Simulation summary

Formula  Space group  Method  Result
Bi2O3  C2/c  r²SCANh  unit-cell volume 328.2 Å³; number of atoms in the cell 20; volume per atom 16.41 Å³
PtTe2  P-3m1  optB88-vdW  unit-cell volume (3 atoms) 81.08 Å³
InKTe<sub>2</sub>  I-42d, #122  r²SCAN+rVV10  unit-cell volume (16 atoms) 622.7 Å³
Al<sub>3</sub>LuO<sub>6</sub>  R3, #146  PBE  unit-cell volume (hexagonal axes) 294.6 Å³; number of formula units Z 3
C<sub>2</sub>SiZr  R3m, #160  PBE  unit-cell volume (hexagonal axes, Z = 3) 161.5 Å³
LuNbO<sub>4</sub> (lutetium niobate)  P4/nbm, #125  r²SCAN+D3(BJ)  unit-cell volume 138.8 Å³; number of atoms in the cell 12
Mo<sub>2</sub>NaO<sub>8</sub>Yb  I-4, #82  r2SCAN  unit-cell volume (Z = 2) 295.0 Å³; volume per atom 12.29 Å³
Cd<sub>3</sub>S<sub>2</sub>Se  P6<sub>3</sub>mc, #186  r2SCAN  unit-cell volume 318.2 Å³; number of atoms in the cell 12
CdHgMgTe<sub>4</sub>Zn  I-4, #82  MACE-MPA-0+D3(BJ) (machine-learned potential)  unit-cell volume 527.8 Å³; number of atoms in the cell 16
AlSi<sub>16</sub>Zr<sub>15</sub>  C2, #5  r2SCAN  unit-cell volume (Z = 2) 1121 Å³
Cs<sub>3</sub>KN<sub>8</sub>V<sub>4</sub>  P-4m2, #115  WC  unit-cell volume 283.8 Å³; number of formula units Z 1; volume per atom 17.73 Å³
Al<sub>3</sub>Co<sub>2</sub>  P-3m1, #164  PBEsol  unit-cell volume (Z = 1) 66.55 Å³